Simulation summary

Q: What does r²SCAN+rVV10 give for cubic KMgF3 (100) grown on tetragonal BaTiO3 (100)?
A: The interfacial work of separation is 1.88 J/m2, the smallest cross-interface atomic separation is 2.02 Å and the interface dipole is 1.58 eV.

Task: estimate the r²SCAN result for a (11-22) slab of HfW7N12 (P-31m, trigonal).
Answer: surface formation energy 2.20 J/m2

Task: estimate the r²SCAN+rVV10 result for RbCaSb (P4/nmm).
Answer: per-atom electron population of the occupied Rb(4p) states 6.0, VBM-referenced center of mass of the occupied Rb 4p partial DOS -11.55 eV, per-atom electron population of the occupied Sb(5s) states 1.8, VBM-referenced center of mass of the occupied Sb 5s partial DOS -7.43 eV, per-atom electron population of the occupied Sb(5p) states 4.9 and VBM-referenced center of mass of the occupied Sb 5p partial DOS -0.51 eV

Task: estimate the r²SCAN result for Ta3Zn3N (Fd-3m, cubic).
Answer: formation energy per atom -0.55 eV atom⁻¹

Task: estimate the r²SCAN+rVV10 result for CrPd2O6 (C2/m, monoclinic) (spin-polarized, FM).
Answer: maximum spin magnetic moment on a single atom 2.222 Bohr magnetons

Q: What does r²SCAN give for Au3Ge4 (C2/m)?
A: The formation energy per atom is 0.13 eV atom⁻¹.

Q: What does r²SCAN+rVV10 give for cubic NbC (100) grown on antifluorite Ir2P (100)?
A: The interfacial work of separation is 3.80 J/m2, the smallest cross-interface atomic separation is 2.17 Å and the ΔΦ (NbC relative to Ir2P) is -1.47 eV.

Q: What does HSE06 give for a complex of a hydrogen interstitial and a silicon vacancy in zirconium silicate (I4_1/amd, tetragonal) (remark: the host may rearrange around v_Si–H_i(0))?
A: The trap level E_t − E_v (0/3-) is 2.54 eV and the trap depth E_c − E_t (0/3-) is 3.91 eV.

Q: What does r²SCAN+U give for AgCuF3 (C2/c, monoclinic)?
A: The computed electronic band gap is 2.23 eV.

Task: estimate the r²SCAN+U result for LiCaPuF8 (C2, monoclinic).
Answer: energy above the convex hull 50 meV atom⁻¹ and mass per unit volume 5.14 g/cm3

Q: What does r²SCAN give for MoCr2 (Fd-3m)?
A: The V_zz at the Mo nucleus is 0.00 ×10²¹ V/m², the V_zz at the Cr nucleus is -1.90 ×10²¹ V/m², the Cr-site field-gradient asymmetry parameter is 0.00, the abs(C_Q) for Cr is 6.88 MHz and the highest ν_NQR(Cr) is 3.44 MHz.

Task: estimate the PBEsol result for AgPd2Zn (Fm-3m, cubic).
Answer: V/N 14.7 Å^3/atom

Q: What does r²SCAN give for amorphous Fe79B14Si4Nb2Cu1 (remark: a learned potential made the glass)?
A: The vibrational specific heat (harmonic, T = 100 K) is 0.235 J/g·K, the vibrational specific heat (harmonic, T = 150 K) is 0.331 J/g·K, the vibrational specific heat (harmonic, T = 200 K) is 0.387 J/g·K, the vibrational specific heat (harmonic, T = 250 K) is 0.422 J/g·K, the vibrational specific heat (harmonic, T = 300 K) is 0.444 J/g·K and the vibrational specific heat (harmonic, T = 400 K) is 0.469 J/g·K.

Q: What does r²SCAN give for the 193Ir nuclear gamma resonance (NGR) spectrum of Y3RhIr2In2Ge (Amm2, orthorhombic)?
A: The chemical isomer shift of Ir relative to iridium metal is 1.33 mm/s.

Task: estimate the r²SCAN result for BaCu2S2 (I4/mmm, tetragonal).
Answer: frequency of the most intense Raman mode 82 cm-1, Raman peak area percent (strongest line) 48, Raman efficiency (strongest line) 8200 ×10⁻⁹ per cm per sr, Raman scattering efficiency dS/dΩ summed over all modes 17000 ×10⁻⁹ per cm per sr and average electronic contribution to the dielectric constant 8.38

Task: estimate the r²SCAN result for Sr5Ga2Bi (I4/mcm, tetragonal).
Answer: electronic DOS at the Fermi energy 0.37 per eV per atom